First-principles data

amorphous Nb2O5–Ta2O5–TiO2–TeO2 (20 mol% Nb2O5, 17.9 mol% Ta2O5, 19.3 mol% TiO2, 42.8 mol% TeO2) by r²SCAN+rVV10 (remark: a learned potential made the glass) => dens. 5.477 g/cm^3, elastic modulus 65.514 GPa, average cation coordination 5.082, average bond length d_avg 1.951 angstrom, formation energy per atom -2.444 eV per atom
SrNi2Si (Pmmn) by r2SCAN meta-GGA => incompressibility 78 GPa
Fe3Pd12Pt (P4/mmm) by r2SCAN meta-GGA => resistivity–mean free path product along the worst axis 15.4 ×10⁻¹⁶ Ω m², transport spin polarisation 55 %
Mg3MoO6 (R-3) by r2SCAN meta-GGA => electronic dielectric constant 4.29, lattice contribution to the static dielectric constant 22.8, RI 2.07, birefringence Δn 0.048, normal-incidence reflectance below the band gap 0.122, electronic polarizability αe 13.5 Å³ per formula unit